Calculated properties

With r²SCAN, we obtain for VCoGe (F-43m) a cell volume V (Z = 4) of 163.6 Å³.

Calculations on Ca<sub>3</sub>WO<sub>6</sub> (#148) with CHGNet 0.3.0 (machine-learned potential) yield a cell volume V (hexagonal axes) of 866.0 Å³ and a number of atoms in the cell of 60.

With r²SCAN, we obtain for galena (PbS) a cell volume V of 213.2 Å³ and a number of formula units Z of 4.

Calculations on B2 MgPd with optB88-vdW yield a cell volume V of 32.62 Å³, a number of formula units Z of 1 and a volume per atom of 16.31 Å³.

With r2SCAN+rVV10, we obtain for NiTiF<sub>8</sub> (#44) a cell volume V of 226.4 Å³ and a number of formula units Z of 2.

With LDA, we obtain for Sc<sub>6</sub>Bi<sub>2</sub>PS<sub>3</sub> (#12) a cell volume V of 470.0 Å³ and a number of atoms in the cell of 24.

With SevenNet-l3i5 (machine-learned potential), we obtain for YCd<sub>4</sub>PO<sub>4</sub> (#123) a cell volume V of 169.4 Å³ and a number of formula units Z of 1.

Calculations on YAuSi (P63mc) with HSE06 yield a cell volume V of 121.9 Å³ and a number of atoms in the cell of 6.

Calculations on Mg2SeS (P4/mmm) with PBEsol yield a cell volume V of 75.23 Å³ and a number of formula units Z of 1.

Calculations on Sr<sub>3</sub>CaAs<sub>2</sub>H<sub>2</sub> (#69) with PBEsol yield a cell volume V of 785.0 Å³ and a number of formula units Z of 4.

Calculations on MgPd<sub>3</sub>B (#167) with r²SCAN yield a cell volume V (hexagonal axes) of 426.6 Å³, a number of formula units Z of 6 and a volume per atom of 14.22 Å³.

Calculations on Tl<sub>6</sub>UO<sub>6</sub> (#148) with r²SCAN yield a cell volume V (hexagonal axes) of 806.5 Å³ and a number of formula units Z of 3.

Calculations on L12 Au<sub>3</sub>Pd (#221) with EAM (force field) yield a cell volume V (4 atoms) of 65.57 Å³.

With r2SCAN+rVV10, we obtain for RbCaTaS<sub>4</sub> (#11) a cell volume V of 392.8 Å³ and a number of formula units Z of 2.

Calculations on Ba<sub>2</sub>HfTaO<sub>6</sub> (#225) with LDA yield a cell volume V of 543.2 Å³ and a number of formula units Z of 4.

Calculations on TiIr<sub>2</sub>Al (#225) with AM05 yield a cell volume V (16 atoms) of 224.8 Å³ and a volume per atom of 14.05 Å³.